With r2SCAN, we obtain for Gd₃NbO₇ [Cmcm] a mean net atomic charge of Gd from Bader analysis of 2.18 e, a mean net atomic charge of Nb from Bader analysis of 2.90 e and a mean net atomic charge of O from Bader analysis of -1.35 e.
Calculations on a neutral P vacancy in SrPt3P [Pm] (30-atom cell) with r2SCAN yield a near-Fermi-level density of states (DOS, window half-width ≈ 0.4 eV) of 0.357 states/eV per atom.
With r2SCAN+rVV10, we obtain for KF·2H₂O [Pmc2₁] a bulk modulus B_0 of 26 GPa.
With r2SCAN+rVV10, we obtain for Rb2TlTeSe [P21/m] an interband part of Im ε(ω) at a photon energy of 3 eV of 4.1 and an interband part of Im ε(ω) at a photon energy of 5 eV of 6.0.
With r2SCAN+rVV10, we obtain for a Coᵢ center in ordered Mg₀.₂Zn₀.₈Te [P3m1] (remark: with one Zn atom pushed out of its site) a V(host + one Co atom) − V(host) of -2.2 Å³.
With r2SCAN, we obtain for TaTiCo₂ [P4/mmm] a near-Fermi-level density of states (DOS, window half-width ≈ 0.2 eV) of 1.312 states/eV per atom and an average electron speed at the Fermi level of 3.139 10⁵ m/s.
Calculations on a N_O center in Ba₂TmNbO₆ [Fm3̄m] with DD-RSH-CAM (remark: 4f levels left out) yield an ε(3+/2+) − E_v of 1.70 eV, an E_c − ε(3+/2+) of 3.92 eV, an acceptor ionization energy (0/−) of 2.55 eV and an E_c − ε(0/−) of 3.07 eV.
Calculations on SrMg₂InSn [I4mm] with r2SCAN yield a bulk modulus B_0 of 42 GPa.
With r2SCAN+rVV10, we obtain for the trigonal SiO₂(101̄0)/Sr₃SiO₅(110) interface a minimum interfacial distance of 1.59 angstrom.
Calculations on Ag3NbTe2S2 [Cmm2] with r2SCAN+rVV10 shifted to the HSE06 gap yield a calculated blueshift of the absorption onset from the bandgap of 0.46 eV, a photon energy at which the direct absorption coefficient reaches 10 μm⁻¹ of 2.58 eV, a direct absorption coefficient at 589 nm of 0.00 per μm and a photovoltaic efficiency limit of a 0.5 μm film from direct optical transitions of 13.6 %.
With r2SCAN, we obtain for Cr₂ZrO₈ [Pmn2₁] a shear modulus μ of 15.7 GPa, a Young's modulus E of 39.7 GPa, a Poisson's ratio ν of 0.27, a D_calc of 2.81 g/cm³, a K of 19.6 GPa and a universal anisotropy index A^U of 9.3.
Calculations on Sc2MgHf [P-6m2] with r2SCAN (remark: the magnetic order is undecided) yield a net magnetic moment μ of 0.00 Bohr magnetons per atom.
Calculations on MnCo4Al5 [P4/mmm] with r2SCAN yield a shear modulus μ of 111 GPa, a Young's modulus E of 268 GPa, a Poisson's ratio ν of 0.20, a D_calc of 6.02 g/cm³, a K of 150 GPa and a universal anisotropy index A^U of 0.78.
Calculations on Be₂C [Fm3̄m] with r2SCAN yield a maximum phonon wavenumber of 984 cm⁻¹, a highest LO phonon frequency at Γ of 954 cm⁻¹, a mean phonon frequency of 625 cm⁻¹, a Θ_D from the first moment of the phonon DOS of 1199 K, a width of the largest phonon bandgap of 0 cm⁻¹ and a zero-point energy of 116.2 meV/atom.
With r2SCAN+rVV10, we obtain for CsYMgS₃ [Cmcm] a V_zz at the Cs nucleus of 6.72 ×10²¹ V/m², an EFG asymmetry (Cs) of 0.07, a modulus of the cesium nuclear quadrupole coupling e²Qq/h of 0.558 MHz, a highest-frequency Cs NQR line of 0.119 MHz, a V_zz at the Y nucleus of 4.73 ×10²¹ V/m² and an EFG asymmetry (Y) of 0.57.
With r2SCAN, we obtain for half-Heusler TiFeSb a net magnetic moment μ of 0.33 Bohr magnetons per atom.
With r2SCAN, we obtain for α-quartz SiO2 [P3221] (at 8 GPa) a lowest ω_opt(Γ) (< 0 if imaginary) of 154.1 cm⁻¹, an average lattice thermal conductivity at 300 K of 14.77 W/(m K), a phonon thermal conductivity perpendicular to the c-axis at 300 K of 10.10 W/(m K), a phonon thermal conductivity along the c-axis at 300 K of 24.12 W/(m K) and a mean phonon thermal conductivity κ_ph at 300 K, excluding phonon-isotope scattering of 14.83 W/(m K). When SiO2 (alpha-quartz, P3121) at ambient pressure is measured, the thermal conductivity is 7.69 W/(m K) (polycrystal, 298 K). When SiO2 (α-quartz, P3121) at ambient pressure is measured, the thermal conductivity is 0.0621 W/(cm K), or 6.21 W/(m K) (single crystal, in the basal plane, 300 K) and the thermal conductivity is 10.7 W/(m K) (single crystal, along c, 323 K).
Calculations on an Al(111)/TaN(101̄1) (ε-TaN structure) stack with r2SCAN+rVV10 (remark: this method failed its lab check) yield a work of separation (WoS) of 2.63 J m⁻², an adhesion work (no more than twice the surface energy of the metal) of 2.06 J m⁻² and a wetting angle θ of 0 °.
Calculations on Ti₄GaAs [P4/mcc] with r2SCAN yield a N(E_F) of 0.47 per eV per atom.
With r2SCAN, we obtain for FePd₄Cu₅ [P4/mmm] an average Bader volume per Fe atom of 11.1 Å³, an average Bader volume per Pd atom of 15.7 Å³ and an average Bader volume per Cu atom of 11.2 Å³.
With r2SCAN with HSE06's shift, we obtain for amorphous 58.7ZnO–20.7HfO₂–8.7In₂O₃–12GeO₂ (mol%) (remark: a learned potential made the glass) a real part of the refractive index at 633 nm of 2.002.
Calculations on Sc₄Pt₂AgGa [R3̄m] with r2SCAN yield a total DOS at the Fermi energy calculated with SOC of 0.49 per eV per atom.
Calculations on Mn₆ZnGeN₂ [P4/mmm] with r2SCAN yield a NN Mn–N separation of 1.93 angstrom, a NN Mn–Ge separation of 2.79 angstrom and a NN Mn–Zn separation of 2.81 angstrom.
With r2SCAN, we obtain for YbBi2O4Br [P4/mmm] (at 600 K) a 50% thermal conductivity accumulation frequency of 58 cm⁻¹ and a 90% thermal conductivity accumulation frequency of 322 cm⁻¹.
With r2SCAN+rVV10, we obtain for Pm-3m SrMg(100) on P63mc BeO(10-10) (remark: this method failed a lab check: work of separation) a work of interfacial separation of 0.974 J m⁻².
With r2SCAN with HSE06's shift, we obtain for amorphous As₃₀Se₃₉S₃₁ (remark: a learned potential made the glass) a real part of the refractive index at 1550 nm of 2.643.
Calculations on the v_As-Se_As complex in zinc-blende GaAs [F4̄3m] with HSE06 (remark: Se_As–v_As can rearrange into a lower defect) yield a total magnetic moment in charge state +2 of 0 μ_B.
Calculations on ferroelectric KH₂PO₄ with r2SCAN shifted to the HSE06 gap yield an index of refraction along a at a wavelength of 589 nm of 1.54, a refractive index for 589 nm light polarised parallel to the b-axis of 1.52 and a n_c(589 nm) of 1.49. When KH2PO4 (I-42d) is measured, the refractive index is 1.47 (along c, wavelength within 546-633 nm). When KH2PO4 (tetragonal, I-42d) is measured, the refractive index is 1.5098 (single crystal, at 579.065 nm, in the basal plane).
Calculations on CsInNpCl₆ [P312] with r2SCAN+rVV10 yield a N_V (300 K) of 8.1e+19 per cm³, a separation of the two highest valence bands in the VBM spin channel of 0.46 eV and a magnitude of the VBM offset between spin channels of 0.21 eV.
Calculations on La3Cu3Sb4 [I-43d] with r2SCAN yield a calculated smallest direct band-gap energy E_g,dir of 0.43 eV.
Calculations on ordered In₀.₃₇₅Ga₀.₆₂₅P [P3m1] with PBEsol yield a bulk modulus B_0 of 76 GPa.
With r2SCAN, we obtain for Fe3Co2Ni7 [C2] a net magnetic moment μ of 1.45 Bohr magnetons per atom.